Computed values

## CuVO2 (R-3m), temperature: 300, mass of: Cu, mass: 197.0
Boltzmann equation in PET-OMat, on a structure that the potential relaxed and DFT didn't, with Cu's mass set to 197 results
proportion of lattice thermal conductivity due to intermode tunnelling at room temperature (Boltzmann transport, ML interatomic potential, modified mass for one element): 0.91 %
four-phonon scattering fraction for heat-carrying phonons at room temperature (BTE, MLIP, one element's mass changed): 15.1 %
Λ_50 at room temperature (phonon BTE, MLIP, mass of one element changed): 26.8 nm
lattice thermal conductivity along the a axis at room temperature from the Boltzmann transport equation using a machine learning interatomic potential, with the mass of one element altered: 14.75 W/mK
b-axis lattice thermal conductivity κ_lat at room temperature with mass substitution on one element (machine-learned interatomic potential, phonon BTE): 14.75 W/mK
lattice thermal conductivity along the c axis at room temperature (BTE, machine-learning potential) with the atomic mass of one element changed: 20.93 W/mK